1. FeRh2Ir5 (I4/mmm, No. 139): r2SCAN+SOC magnetic anisotropy constant 1.88 MJ/m³, magnetic anisotropy energy 1.3 meV per magnetic atom
2. NaF2 (Immm): r2SCAN+SOC magnetic anisotropy constant 0.041 MJ/m³, magnetic anisotropy energy 0.0048 meV per magnetic atom
3. Sr2Mn2OSe2F2 (I4/mmm, No. 139): r2SCAN+SOC magnetic anisotropy constant 0.10 MJ/m³, magnetic anisotropy energy 0.052 meV per magnetic atom
4. Cr3CoB3 (Cmcm): r2SCAN+SOC magnetic anisotropy constant 0.30 MJ/m³, magnetic anisotropy energy 0.038 meV per magnetic atom
5. Ta2Fe3Ru (P6_3/mmc, No. 194): r2SCAN+SOC magnetic anisotropy constant -6.39 MJ/m³, magnetic anisotropy energy -1.1 meV per magnetic atom
6. Tl2CdMnF6 (Fm-3m, No. 225): r2SCAN+SOC magnetic anisotropy constant -0.035 MJ/m³, magnetic anisotropy energy -0.036 meV per magnetic atom
7. FeMoTe2 (P3m1): r2SCAN+SOC magnetic anisotropy constant 1.14 MJ/m³, magnetic anisotropy energy 0.66 meV per magnetic atom
8. Mg4MnSe5 (I-4, No. 82): r2SCAN+SOC magnetic anisotropy constant 0.0005 MJ/m³, magnetic anisotropy energy 0.0009 meV per magnetic atom
9. NaBa3RuO6 (R-3c): r2SCAN+SOC magnetic anisotropy constant -0.13 MJ/m³, magnetic anisotropy energy -0.14 meV per magnetic atom
10. Mg3ZrCo8 (P3m1, No. 156): r2SCAN+SOC magnetic anisotropy constant 1.03 MJ/m³, magnetic anisotropy energy 0.13 meV per magnetic atom, magnetic anisotropy field 3.0 T, magnetic hardness parameter 1.30, bound on the energy product 152 kJ/m³, spin magnetisation 0.87 T
11. Ta4Mn3Co (Pmmm, No. 47): r2SCAN+SOC magnetic anisotropy constant 0.31 MJ/m³, magnetic anisotropy energy 0.22 meV per magnetic atom, spin magnetisation 0.18 T